| formula | symmetry | system | method | remark | activation barrier Ea for H2S(ads) dissociation calculated with the r2SCAN functional [eV] | ETS for H2S dissociation in r2SCAN [eV] | E_ads(dissociated H2S, adjacent fragments, r2SCAN) [eV] |
|---|---|---|---|---|---|---|---|
| Mn3Pd6Sn | C2/m | (001) surface | DFT (r2SCAN) | on (001), next to Pd | 0.35 | -0.01 | -0.73 |